BaSe2F10 in No. 15 by r2SCAN+rVV10 → vibrational entropy (50 K) 40 J/(mol K), vibrational entropy (100 K) 113 J/(mol K), vibrational entropy (200 K) 243 J/(mol K), vibrational entropy (298 K) 343 J/(mol K), vibrational entropy (600 K) 549 J/(mol K), vibrational entropy (1000 K) 710 J/(mol K)